DFT results

With AMSET without the carriers' screening of phonons (r2SCAN's bands fitted to HSE06's, with spin-orbit coupling), we obtain for chalcopyrite cadmium tin diphosphide in I-42d a hole mobility at 900 K (AMSET) of 39 cm²/(V s), a peak thermoelectric power factor (PF) for holes calculated with AMSET at 900 K of 52.3 μW/(cm K²), a thermoelectric power from AMSET for 10¹⁹ holes/cm³ at 900 K of 469 uV/K, a peak p-type ZT at 900 K with an assumed lattice thermal conductivity of 1.72, an AMSET-calculated p-type mobility at 900 K along the axis with the second-highest mobility of 38 cm²/(V s) and a polar optical phonon scattering rate of holes in the pure crystal at 900 K of 75.2 per ps.